Simulation summary

O12Rb4SrU3 (space group Im-3m) / DFT-r2SCAN / average QTAIM atomic volume of Rb: 23.3 Å³ / average QTAIM atomic volume of Sr: 16.5 Å³ / average QTAIM atomic volume of U: 14.3 Å³ / average QTAIM atomic volume of O: 15.4 Å³
CoCr3Ta2 (space group R-3m) / DFT-r2SCAN / average QTAIM atomic volume of Ta: 15.2 Å³ / average QTAIM atomic volume of Cr: 12.3 Å³ / average QTAIM atomic volume of Co: 13.6 Å³
BaRh2Sn (space group P63/mmc) / DFT-r2SCAN / average QTAIM atomic volume of Ba: 29.0 Å³ / average QTAIM atomic volume of Rh: 23.4 Å³ / average QTAIM atomic volume of Sn: 25.4 Å³
Al4Mn2Sc (space group I4/mmm) / DFT-r2SCAN / average QTAIM atomic volume of Sc: 11.9 Å³ / average QTAIM atomic volume of Mn: 15.8 Å³ / average QTAIM atomic volume of Al: 16.5 Å³
Sc3NiN (space group Cmcm) / DFT-r2SCAN / average QTAIM atomic volume of Sc: 12.1 Å³ / average QTAIM atomic volume of Ni: 27.9 Å³ / average QTAIM atomic volume of N: 14.8 Å³
Ir5Mg2Si3 (space group Cmc21) / DFT-r2SCAN / average QTAIM atomic volume of Mg: 5.1 Å³ / average QTAIM atomic volume of Ir: 21.2 Å³ / average QTAIM atomic volume of Si: 9.3 Å³
Ga5Y3 (space group Pnma) / DFT-r2SCAN / average QTAIM atomic volume of Y: 16.7 Å³ / average QTAIM atomic volume of Ga: 23.7 Å³
In3La3Pd2 (space group C2/m) / DFT-r2SCAN / average QTAIM atomic volume of La: 24.8 Å³ / average QTAIM atomic volume of Pd: 23.6 Å³ / average QTAIM atomic volume of In: 30.6 Å³
GePd4Sc2Si (space group Amm2) / DFT-r2SCAN / average QTAIM atomic volume of Sc: 10.9 Å³ / average QTAIM atomic volume of Pd: 19.8 Å³ / average QTAIM atomic volume of Ge: 15.4 Å³ / average QTAIM atomic volume of Si: 13.4 Å³
InTe8Zr4 (space group R-3m) / r2SCAN+rVV10 / average QTAIM atomic volume of In: 24.2 Å³ / average QTAIM atomic volume of Zr: 15.3 Å³ / average QTAIM atomic volume of Te: 42.1 Å³
FeRh3Ga4 (space group P4/mmm) / DFT-r2SCAN / average QTAIM atomic volume of Fe: 12.3 Å³ / average QTAIM atomic volume of Rh: 16.2 Å³ / average QTAIM atomic volume of Ga: 11.4 Å³
C8H16N2O6Zn (space group P21/c) / r2SCAN+rVV10 / average QTAIM atomic volume of N: 9.1 Å³ / average QTAIM atomic volume of H: 5.1 Å³ / average QTAIM atomic volume of Zn: 9.3 Å³ / average QTAIM atomic volume of C: 6.7 Å³ / average QTAIM atomic volume of O: 15.9 Å³